DFT results

HfPd3Al2 in P-3m1 was studied in r²SCAN, where its cell volume per atom equals 15.6 Å^3/atom.
Within HISS, Li<sub>2</sub>Sc<sub>2</sub>HfC<sub>2</sub>O<sub>2</sub> in R-3m is found to have a theoretical HISS band gap of 0.17 eV and a theoretical difference between the lowest direct and fundamental band gaps (E<sub>dir</sub> − E<sub>g</sub>) in HISS of 0.69 eV.
Within r2SCAN+rVV10, YSc3Te6 in P21/m is found to have an effective mass of holes at an angle of 9° to [10−1] of 0.25 m_e, an effective mass of holes in the b direction of 1.2 m_e and an effective mass of holes at an angle of 10° to [101] of 1.2 m_e.
Conduction electrons in WC-type zirconium monotelluride was studied in r2SCAN+SOC (remark: The undoped crystal's own electrons and holes change the coefficient by 10 μV/K or more up to 10²⁰ per cm³ at 300 K, up to 10²¹ at 600 K and up to 10²¹ at 900 K, and the second set's often at heavier doping and lower temperature too. Those values, of which some even have their sign reversed, hang on the overlap, and on giving electrons and holes the same relaxation time. r2SCAN can close a real gap. HSE06 gives these bands no gap), where its Seebeck coefficient S at T = 600 K and doping concentration 1e+18 cm⁻³ equals 41 uV/K, its Seebeck coefficient S at T = 600 K and doping concentration 1e+19 cm⁻³ equals 40 uV/K, its Seebeck coefficient S at T = 600 K and doping concentration 1e+20 cm⁻³ equals 26 uV/K and its Seebeck coefficient S at T = 600 K and doping concentration 1e+21 cm⁻³ equals -100 uV/K.
HfRh2Si2 in I4/mmm was studied in r²SCAN, where its density of states at the Fermi level with spin-orbit coupling equals 0.33 per eV per atom and its cohesive energy per atom with spin-orbit coupling (SOC) equals 6.13 eV per atom.
Within r2SCAN+U, inverse spinel dicobalt titanate in Imma is found to have a magnetic moment per atom of 0.00 μB/atom.
amorphous Ta71Ti29 oxide was studied in r2SCAN+rVV10 (remark: a learned potential made the glass; this method failed its lab check; its conductivities tend to be low), where its k<sub>AF</sub> (T = 600 K) equals 0.871 W m⁻¹ K⁻¹.
Y<sub>2</sub>Co<sub>3</sub>Ru in R-3m was studied in r²SCAN, where its plasma frequency equals 3.38 eV, its rms Fermi velocity ⟨v_F²⟩^(1/2) equals 3.81 ×10⁵ m/s, its electrical resistivity times electron MFP equals 17.8 ×10⁻¹⁶ Ω m², its minimum plasma energy ħω_p equals 3.12 eV, its Drude plasma energy (maximum over directions) equals 3.84 eV and its figure of merit ρλ along the optimal transport axis equals 14.4 ×10⁻¹⁶ Ω m².
Diffusion of Y-site Ga via Y vacancies in rhombohedral yttrium oxide fluoride (charge state -3) was studied in r²SCAN, where its E<sub>mig</sub> within the (0 0 1) plane equals 3.21 eV, its highest TS energy among impurity hops equals 2.54 eV and its upper bound on the 3D migration barrier equals 3.74 eV.
Within r2SCAN+rVV10, a cubic Cu<sub>3</sub>VS<sub>4</sub> (100)/cubic SrO (100) stack is found to have a shortest nearest-neighbour distance across the interface of 1.83 Å.
Cs2Ag(CO3)2 in C2/m was studied in r²SCAN, where its enthalpy of formation equals -1.50 eV per atom.
ThAu<sub>2</sub>Ge<sub>2</sub> in I4/mmm was studied in r²SCAN, where its percent change in lattice parameter a per 1% change in volume equals 0.43 and its linear strain along c (%) per 1% increase in volume equals 0.13.